Simulation summary

## ordered Mg$_{0.25}$Hg$_{0.5}$Zn$_{0.25}$Te (I$\bar{4}$2m, No. 121), temperature: 600, bands: hse06, carriers: holes, doping: 19
AMSET without the carriers' screening of phonons (r²SCAN's bands fitted to HSE06's, with spin-orbit coupling) results
μ$_h$ (AMSET, 600 K): 19 cm² V⁻¹ s⁻¹
hole mobility μ$_h$ at 600 K along the second-highest-mobility axis (AMSET): 19 cm² V⁻¹ s⁻¹
polar optical phonon (POP) fraction of intrinsic hole scattering at 600 K: 97 %
polar optical phonon scattering rate of holes in the pure crystal at 600 K: 155.3 per ps
AMSET carrier mobility at a p-type doping level of 10¹⁹ cm⁻³ and T = 600 K: 17 cm² V⁻¹ s⁻¹
hole conductivity σ$_p$ from AMSET (10¹⁹ holes/cm³, 600 K): 28 S/cm

## Y2ScN3 (P-3m1)
AMSET without the carriers' screening of phonons (r²SCAN's bands fitted to HSE06's, with spin-orbit coupling) results
μ$_h$ (AMSET, 600 K): 26 cm² V⁻¹ s⁻¹
peak thermoelectric power factor (PF) for holes calculated with AMSET at 600 K: 14.9 μW/(cm K²)
Seebeck coefficient calculated with AMSET at 600 K and a hole concentration of 10¹⁹ cm⁻³: 348 μV/K
p-type zT_max at 600 K for an assumed κ$_{lat}$: 0.49
hole mobility μ$_h$ at 600 K along the second-highest-mobility axis (AMSET): 25 cm² V⁻¹ s⁻¹
polar optical phonon scattering rate of holes in the pure crystal at 600 K: 123.9 per ps

## InGa3N4 (Cm)
AMSET without the carriers' screening of phonons (r²SCAN's bands fitted to HSE06's, with spin-orbit coupling) results
μ$_h$ (AMSET, 600 K): 11 cm² V⁻¹ s⁻¹
peak thermoelectric power factor (PF) for holes calculated with AMSET at 600 K: 11.6 μW/(cm K²)
Seebeck coefficient calculated with AMSET at 600 K and a hole concentration of 10¹⁹ cm⁻³: 428 μV/K
p-type zT_max at 600 K for an assumed κ$_{lat}$: 0.41
hole mobility μ$_h$ at 600 K along the second-highest-mobility axis (AMSET): 8 cm² V⁻¹ s⁻¹
polar optical phonon scattering rate of holes in the pure crystal at 600 K: 101.5 per ps

## Be5Te3Se2 (C2), temperature: 600, bands: hse06, carriers: holes, doping: 19
AMSET without the carriers' screening of phonons (r²SCAN's bands fitted to HSE06's, with spin-orbit coupling) results
μ$_h$ (AMSET, 600 K): 68 cm² V⁻¹ s⁻¹
hole mobility μ$_h$ at 600 K along the second-highest-mobility axis (AMSET): 65 cm² V⁻¹ s⁻¹
polar optical phonon (POP) fraction of intrinsic hole scattering at 600 K: 88 %
polar optical phonon scattering rate of holes in the pure crystal at 600 K: 39.8 per ps
AMSET carrier mobility at a p-type doping level of 10¹⁹ cm⁻³ and T = 600 K: 39 cm² V⁻¹ s⁻¹
hole conductivity σ$_p$ from AMSET (10¹⁹ holes/cm³, 600 K): 63 S/cm

## GaAl$_2$Sb$_3$ (Cc, No. 9)
AMSET without the carriers' screening of phonons (r²SCAN's bands fitted to HSE06's, with spin-orbit coupling) results
μ$_h$ (AMSET, 600 K): 226 cm² V⁻¹ s⁻¹
peak thermoelectric power factor (PF) for holes calculated with AMSET at 600 K: 34.5 μW/(cm K²)
Seebeck coefficient calculated with AMSET at 600 K and a hole concentration of 10¹⁹ cm⁻³: 329 μV/K
p-type zT_max at 600 K for an assumed κ$_{lat}$: 1.18
hole mobility μ$_h$ at 600 K along the second-highest-mobility axis (AMSET): 229 cm² V⁻¹ s⁻¹
polar optical phonon scattering rate of holes in the pure crystal at 600 K: 17.4 per ps

## ordered Bi$_2$Te$_{1.5}$Se$_{1.5}$ (R3m, No. 160), temperature: 600, bands: hse06, carriers: holes, doping: 19
AMSET without the carriers' screening of phonons (r²SCAN's bands fitted to HSE06's, with spin-orbit coupling) results
μ$_h$ (AMSET, 600 K): 18 cm² V⁻¹ s⁻¹
hole mobility μ$_h$ at 600 K along the second-highest-mobility axis (AMSET): 23 cm² V⁻¹ s⁻¹
polar optical phonon (POP) fraction of intrinsic hole scattering at 600 K: 88 %
polar optical phonon scattering rate of holes in the pure crystal at 600 K: 143.6 per ps
AMSET carrier mobility at a p-type doping level of 10¹⁹ cm⁻³ and T = 600 K: 17 cm² V⁻¹ s⁻¹
hole conductivity σ$_p$ from AMSET (10¹⁹ holes/cm³, 600 K): 50 S/cm

## 2H-SnS2 (P-3m1)
AMSET without the carriers' screening of phonons (r²SCAN's bands fitted to HSE06's, with spin-orbit coupling) results
μ$_h$ (AMSET, 600 K): 6 cm² V⁻¹ s⁻¹
Seebeck coefficient calculated with AMSET at 600 K and a hole concentration of 10¹⁹ cm⁻³: 485 μV/K
hole mobility μ$_h$ at 600 K along the second-highest-mobility axis (AMSET): 2 cm² V⁻¹ s⁻¹
polar optical phonon scattering rate of holes in the pure crystal at 600 K: 255.2 per ps
polar optical phonon (POP) fraction of intrinsic hole scattering at 600 K: 83 %
p-type power factor anisotropy at 600 K (AMSET, best-axis peak over worst-axis value at the same doping): 2.0

## CdSbAs (I2$_1$2$_1$2$_1$, No. 24), temperature: 600, bands: hse06, carriers: holes, doping: 19
AMSET without the carriers' screening of phonons (r²SCAN's bands fitted to HSE06's, with spin-orbit coupling) results
μ$_h$ (AMSET, 600 K): 85 cm² V⁻¹ s⁻¹
hole mobility μ$_h$ at 600 K along the second-highest-mobility axis (AMSET): 114 cm² V⁻¹ s⁻¹
polar optical phonon (POP) fraction of intrinsic hole scattering at 600 K: 98 %
polar optical phonon scattering rate of holes in the pure crystal at 600 K: 64.4 per ps
AMSET carrier mobility at a p-type doping level of 10¹⁹ cm⁻³ and T = 600 K: 72 cm² V⁻¹ s⁻¹
hole conductivity σ$_p$ from AMSET (10¹⁹ holes/cm³, 600 K): 116 S/cm